Simulation summary

When ZnVO<sub>3</sub>F (P2<sub>1</sub>/m) is calculated with DFT-r2SCAN, the r2SCAN band gap without spin-orbit coupling is 2.79 eV.
We ran DFT-r2SCAN on YAc<sub>3</sub>P<sub>2</sub>N<sub>6</sub> (P-3m1) and found that its r2SCAN band gap without spin-orbit coupling is 1.50 eV.